Computed values

compound, space group, method, result
Cr2Se3, "R-3c, rhombohedral", PET-OMat-S (machine-learned potential), minimum optical phonon frequency ω_min at the Γ point (imaginary modes negative) 100.8 1/cm
C7H8N2S, P21/c, r²SCAN+rVV10 shifted to the HSE06 gap, direct absorption edge (α = 1 μm⁻¹) 3.77 eV; calculated blueshift of the absorption onset from the bandgap 0.02 eV; direct absorption edge (α = 10 μm⁻¹) 3.90 eV; direct optical absorption coefficient α at λ = 589 nm 0.00 per μm; η_max of an ideal 0.5 μm thick solar cell (direct transitions only) 0.4 %